* Sn2Sr3O7 (space group Cmcm, orthorhombic), Te_Sn defect, substitution level 1/4: PBEsol substitutional energy 2.6 eV
* URh2O6 (space group P42/mnm, tetragonal): r2SCAN B/G 3.39, longitudinal speed of sound 6.08 km/s, S-wave velocity V_S 2.80 km/s, average speed of sound 3.15 km/s, Debye temperature T_D 412 K, minimum lattice thermal conductivity 1.3 W/mK
* scheelite-type VYO4, temperature: 300 K: r2SCAN wavenumber below which modes carry 50% of the heat in a polycrystal with 100 nm grains 105 cm⁻¹, wavenumber below which modes carry 90% of the heat in a polycrystal with 100 nm grains 278 cm⁻¹
* CsEuBi (space group P4/nmm): r2SCAN+rVV10 C11 29.1 GPa, C12 6.4 GPa, C13 12.2 GPa, C33 26.8 GPa, C44 3.9 GPa, C66 11.9 GPa